DFT results

r²SCAN gives Sr3UO6 in P21/c an electron DOS mass mde of 33 m_0, an effective conduction band density of states (300 K) of 4.8e+21 cm⁻³, an E_CB2 − E_CB1 of 0.00 eV, an effective mass of holes of 2.9 m_0, a mh* (DOS) of 3.0 m_0 and a valence band effective density of states Nv at 300 K of 1.3e+20 cm⁻³.
r²SCAN+rVV10 gives Tl3Y3PaS8 in No. 166 an electron DOS mass mde of 1.8 m_0, an effective conduction band density of states (300 K) of 6e+19 cm⁻³, an energy of the next same-spin conduction band above the lowest conduction band of 0.03 eV, a mh* (DOS) of 14 m_0, a valence band effective density of states Nv at 300 K of 1.3e+21 cm⁻³ and a spacing between the uppermost valence band and the next one of like spin of 1.25 eV.
r²SCAN predicts that BaSbO3 in No. 148 has an electron DOS mass mde of 0.63 m_0, an effective conduction band density of states (300 K) of 1.3e+19 cm⁻³, an E_CB2 − E_CB1 of 2.94 eV, an effective mass of holes of 0.66 m_0, a mh* (DOS) of 5.7 m_0 and a valence band effective density of states Nv at 300 K of 3.4e+20 cm⁻³.
r²SCAN predicts that Sr3MgPdO6 in R-3c has an electron DOS mass mde of 21 m_0, an effective conduction band density of states (300 K) of 2.5e+21 cm⁻³, an E_CB2 − E_CB1 of 0.00 eV, an effective mass of holes of 3.1 m_0, a mh* (DOS) of 6.7 m_0 and a valence band effective density of states Nv at 300 K of 4.4e+20 cm⁻³.
r²SCAN gives SrIrSbO6 in P-31c an electron DOS mass mde of 26 m_0, an effective conduction band density of states (300 K) of 3.4e+21 cm⁻³, an energy of the next same-spin conduction band above the lowest conduction band of 0.00 eV, an effective mass of holes of 2.0 m_0, a mh* (DOS) of 4.3 m_0 and a valence band effective density of states Nv at 300 K of 2.3e+20 cm⁻³.
r²SCAN gives CrBe2 in No. 194 an electron DOS mass mde of 6.9 m_0, an effective conduction band density of states (300 K) of 4.5e+20 cm⁻³, an energy of the next same-spin conduction band above the lowest conduction band of 0.00 eV, an effective mass of holes of 1.4 m_0, a mh* (DOS) of 4.0 m_0 and a valence band effective density of states Nv at 300 K of 2e+20 cm⁻³.
r²SCAN gives CsTlTeF6 in P3 an electron DOS mass mde of 1.8 m_0, an effective conduction band density of states (300 K) of 6e+19 cm⁻³, an E_CB2 − E_CB1 of 0.47 eV, an effective mass of holes of 2.1 m_0, a mh* (DOS) of 2.1 m_0 and a valence band effective density of states Nv at 300 K of 7.7e+19 cm⁻³.
r²SCAN gives Ag5Au3S4 in No. 1 an electron DOS mass mde of 0.61 m_0, an effective conduction band density of states (300 K) of 1.2e+19 cm⁻³, an E_CB2 − E_CB1 of 0.70 eV, an effective mass of holes of 0.76 m_0, a mh* (DOS) of 1.0 m_0 and a valence band effective density of states Nv at 300 K of 2.5e+19 cm⁻³.
r²SCAN+rVV10 gives MgIn6Cl8 in R-3 an electron DOS mass mde of 5.1 m_0, an effective conduction band density of states (300 K) of 2.9e+20 cm⁻³, an E_CB2 − E_CB1 of 0.09 eV, an effective mass of holes of 1.7 m_0, a mh* (DOS) of 5.6 m_0 and a valence band effective density of states Nv at 300 K of 3.3e+20 cm⁻³.
r²SCAN+rVV10 predicts that ordered GeTe0.875Se0.125 in No. 160 has an electron DOS mass mde of 0.26 m_0, an effective conduction band density of states (300 K) of 3.3e+18 cm⁻³, an E_CB2 − E_CB1 of 0.14 eV, an effective mass of holes of 0.19 m_0, a mh* (DOS) of 0.99 m_0 and a valence band effective density of states Nv at 300 K of 2.5e+19 cm⁻³.
r²SCAN+rVV10 gives arsenic(III) oxychloride (AsOCl) in No. 5 an electron DOS mass mde of 1.9 m_0, an effective conduction band density of states (300 K) of 6.4e+19 cm⁻³, an E_CB2 − E_CB1 of 0.85 eV, an effective mass of holes of 1.4 m_0, a mh* (DOS) of 1.6 m_0 and a valence band effective density of states Nv at 300 K of 5e+19 cm⁻³.
r²SCAN+rVV10 gives C11H13Cl2N3O8 in P21 an electron DOS mass mde of 10 m_0, an effective conduction band density of states (300 K) of 8.3e+20 cm⁻³, an E_CB2 − E_CB1 of 0.00 eV, an effective mass of holes of 5.3 m_0, a mh* (DOS) of 7.7 m_0 and a valence band effective density of states Nv at 300 K of 5.3e+20 cm⁻³.
r²SCAN+rVV10 predicts that C4H8N10O4 in P21/c has an electron DOS mass mde of 5.7 m_0, an effective conduction band density of states (300 K) of 3.4e+20 cm⁻³, an E_CB2 − E_CB1 of 0.00 eV, a mh* (DOS) of 36 m_0, a valence band effective density of states Nv at 300 K of 5.4e+21 cm⁻³ and an E(VB) − E(VB−1) of 0.00 eV.
r²SCAN gives ordered Mg0.5Cd0.5S in No. 33 an electron DOS mass mde of 0.25 m_0, an effective conduction band density of states (300 K) of 3.2e+18 cm⁻³, an E_CB2 − E_CB1 of 1.21 eV, an effective mass of holes of 1.8 m_0, a mh* (DOS) of 3.0 m_0 and a valence band effective density of states Nv at 300 K of 1.3e+20 cm⁻³.
r²SCAN+rVV10 gives SrIn2I4 in No. 12 an electron DOS mass mde of 0.63 m_0, an effective conduction band density of states (300 K) of 1.3e+19 cm⁻³, an E_CB2 − E_CB1 of 0.09 eV, an effective mass of holes of 1.2 m_0, a mh* (DOS) of 1.2 m_0 and a valence band effective density of states Nv at 300 K of 3.2e+19 cm⁻³.
r²SCAN gives TiFeIrGa in F-43m an electron DOS mass mde of 7.6 m_0, an effective conduction band density of states (300 K) of 5.3e+20 cm⁻³, an energy of the next same-spin conduction band above the lowest conduction band of 0.00 eV, an effective mass of holes of 0.29 m_0, a mh* (DOS) of 0.56 m_0 and a valence band effective density of states Nv at 300 K of 1e+19 cm⁻³.
r²SCAN+rVV10 predicts that C9H14O4S in No. 2 has an electron DOS mass mde of 8.8 m_0, an effective conduction band density of states (300 K) of 6.6e+20 cm⁻³, an E_CB2 − E_CB1 of 0.02 eV, a mh* (DOS) of 20 m_0, a valence band effective density of states Nv at 300 K of 2.2e+21 cm⁻³ and an E(VB) − E(VB−1) of 0.11 eV.
r²SCAN+rVV10 gives C8H6Br2HgN4 in No. 14 an electron DOS mass mde of 6.6 m_0, an effective conduction band density of states (300 K) of 4.2e+20 cm⁻³, an E_CB2 − E_CB1 of 0.00 eV, an effective mass of holes of 1.5 m_0, a mh* (DOS) of 1.5 m_0 and a valence band effective density of states Nv at 300 K of 4.8e+19 cm⁻³.
r²SCAN+rVV10 predicts that RbBe2PuCl8 in No. 148 has an electron DOS mass mde of 13 m_0, an effective conduction band density of states (300 K) of 1.2e+21 cm⁻³, an energy of the next same-spin conduction band above the lowest conduction band of 0.00 eV, a separation between Ec↑ and Ec↓ of 1.65 eV, a mh* (DOS) of 17 m_0 and a valence band effective density of states Nv at 300 K of 1.8e+21 cm⁻³.
r²SCAN gives La4Cu6MnS10 in No. 2 an electron DOS mass mde of 7.0 m_0, an effective conduction band density of states (300 K) of 4.6e+20 cm⁻³, an energy of the next same-spin conduction band above the lowest conduction band of 0.01 eV, an effective mass of holes of 1.7 m_0, a mh* (DOS) of 1.7 m_0 and a valence band effective density of states Nv at 300 K of 5.7e+19 cm⁻³.
r²SCAN+rVV10 gives orthorhombic MgC2O4·2H2O an electron DOS mass mde of 4.9 m_0, an effective conduction band density of states (300 K) of 2.7e+20 cm⁻³, an E_CB2 − E_CB1 of 0.00 eV, an effective mass of holes of 6.6 m_0, a mh* (DOS) of 10 m_0 and a valence band effective density of states Nv at 300 K of 8.4e+20 cm⁻³.
r²SCAN+rVV10 predicts that Ba3U2VS9 in No. 164 has an electron DOS mass mde of 3.7 m_0, an effective conduction band density of states (300 K) of 1.8e+20 cm⁻³, an energy of the next same-spin conduction band above the lowest conduction band of 0.01 eV, an effective mass of holes of 5.9 m_0, a mh* (DOS) of 7.7 m_0 and a valence band effective density of states Nv at 300 K of 5.4e+20 cm⁻³.
r²SCAN gives HoPaSi2O8 in No. 119 an electron DOS mass mde of 22 m_0, an effective conduction band density of states (300 K) of 2.6e+21 cm⁻³, an E_CB2 − E_CB1 of 0.02 eV, an effective mass of holes of 2.7 m_0, a mh* (DOS) of 7.7 m_0 and a valence band effective density of states Nv at 300 K of 5.3e+20 cm⁻³.
r²SCAN gives Ba8Y4CuW3O24 in No. 139 an electron DOS mass mde of 1.6 m_0, an effective conduction band density of states (300 K) of 5e+19 cm⁻³, an energy of the next same-spin conduction band above the lowest conduction band of 0.15 eV, an effective mass of holes of 12 m_0, a mh* (DOS) of 6.7 m_0 and a valence band effective density of states Nv at 300 K of 4.3e+20 cm⁻³.